DFT results

At the DFT-PBEsol level, SrPbBaBN3 (I4/mmm) shows a volume of the unit cell (Z = 4) of 517.9 Å³ and a volume per atom of 18.50 Å³.
At the DFT (r2SCAN) level, Th2Si(P2O7)3 (P-1) shows a volume of the unit cell (Z = 1) of 428.7 Å³.